First-principles data

Task: estimate the PBE0 result for NaCaLuF6 (P3).
Answer: volume of the unit cell (9 atoms) 108.4 Å³

Q: What does DFT-HSE06 give for Al1 Ir1 Mg1 Ru1 (F-43m)?
A: The unit cell volume (16 atoms) is 221.4 Å³.

Task: estimate the PET-OMat-S+D3(BJ) (machine-learned potential) result for Br2 H2 Si1 (C2/c).
Answer: cell volume 876.7 Å³ and number of formula units Z 8

Task: estimate the DFT-r2SCAN result for Ca3 Eu1 H2 N2 (R3m).
Answer: volume of the unit cell (hexagonal axes) 392.6 Å³ and number of formula units Z 3

Task: estimate the PET-OMat-S (machine-learned potential) result for Mo1 Nb6 Ru1 (Pmmm).
Answer: unit cell volume 139.0 Å³ and number of formula units Z 1

Q: What does optB86b-vdW give for Pt3Bi4Te2 (P31m)?
A: The unit-cell volume is 238.9 Å³ and the number of formula units Z is 1.

Q: What does r²SCAN+rVV10 give for ZnPdScF7 (P-1)?
A: The volume of the unit cell (20 atoms) is 252.6 Å³.

Task: estimate the DFT-r2SCAN result for K2CdSnS4 (C2).
Answer: cell volume V (Z = 2) 458.7 Å³

Task: estimate the DFT (LDA) result for bct Sn (I4/mmm).
Answer: volume of the unit cell 50.93 Å³ and number of atoms in the cell 2

Q: What does DFT-PBEsol give for β-WP2?
A: The cell volume V (Z = 4) is 173.7 Å³ and the volume per atom is 14.48 Å³.

Task: estimate the r²SCAN+U+rVV10 result for VMo2O6 (P42/mnm).
Answer: cell volume V 196.2 Å³ and number of atoms in the cell 18

Task: estimate the DFT-PBEsol result for As8 Sc1 Ti7 (Cm).
Answer: conventional cell volume (32 atoms) 549.7 Å³

Task: estimate the MACE-MPA-0 (machine-learned potential) result for Ca2 Co3 Cu1 (R-3m).
Answer: volume of the conventional unit cell (hexagonal axes, 18 atoms) 287.7 Å³ and volume per atom 15.98 Å³

Q: What does DFT (LDA) give for Bi1 I6 Rh1 (C2)?
A: The volume of the conventional unit cell is 548.5 Å³ and the number of formula units Z is 2.

Task: estimate the r²SCAN0 result for δ-MoN (P6_3mc).
Answer: cell volume (Z = 8) 158.6 Å³

Task: estimate the PET-OMAD-S (machine-learned potential) result for Mo1 Si4 W1 (C2/m).
Answer: cell volume 159.9 Å³ and number of formula units Z 2